{"formula": "Pd2CuSn", "sg": "I4/mmm, no. 139", "xc": "DFT (r2SCAN)", "lowest zone-centre optic mode frequency (negative when imaginary) [1/cm]": 91.85}
{"formula": "MgInAlTe4", "sg": "I-4, no. 82", "case": "+1% uniaxial strain along [100]", "xc": "DFT (PBEsol)", "lowest zone-centre optic mode frequency (negative when imaginary) [1/cm]": 51.41, "direction-averaged optical dielectric constant": 8.514, "mean long-wavelength refractive index": 2.918}
{"formula": "KAuO", "sg": "I4/mmm, no. 139", "xc": "hybrid DFT (HSE06)", "lowest zone-centre optic mode frequency (negative when imaginary) [1/cm]": 40.73}
{"formula": "InSbGeTe4", "sg": "R3m", "case": "+2% biaxial strain in the (0001) plane, other dimensions held", "xc": "rVV10", "lowest zone-centre optic mode frequency (negative when imaginary) [1/cm]": -45.48}
{"formula": "HfAuCuZn", "sg": "F-43m, no. 216", "xc": "DFT (r2SCAN)", "lowest zone-centre optic mode frequency (negative when imaginary) [1/cm]": 106.3}
{"formula": "Ba2Ag2SeTeF2", "sg": "P4mm, no. 99", "case": "+3% biaxial strain in the (100) plane", "xc": "DFT (PBEsol)", "lowest zone-centre optic mode frequency (negative when imaginary) [1/cm]": 37.62}
{"formula": "Be2C3", "sg": "Pnnm, no. 58", "case": "+3.6% uniaxial strain along [010], other dimensions held", "xc": "DFT (PBEsol)", "lowest zone-centre optic mode frequency (negative when imaginary) [1/cm]": 248.1, "direction-averaged optical dielectric constant": 7.542, "mean long-wavelength refractive index": 2.746}
{"formula": "In2Ga3P3O3", "sg": "Pmm2, no. 25", "xc": "DFT (PBEsol)", "lowest zone-centre optic mode frequency (negative when imaginary) [1/cm]": -33.59}